Simulation summary

In8 Mg5 Zn1 [I-4, tetragonal] by r²SCAN → dNN(Zn–In) 2.82 Å, dNN(Mg–In) 2.96 Å, nearest-neighbour In–In distance 3.01 Å
GeVSe3 [P-1] by HSE06 → computed electronic band gap 1.8 eV
Ga1 La1 Ni1 Rh1 Sb1 [P4/nmm, tetragonal] by r²SCAN → imaginary part of the interband dielectric function at 3 eV 8.7, imaginary part of the interband dielectric function at 5 eV 7.4
La1 P4 Pa1 Sr2 [P2/m, monoclinic] by r²SCAN+rVV10 → formation energy per atom -1.5 eV/atom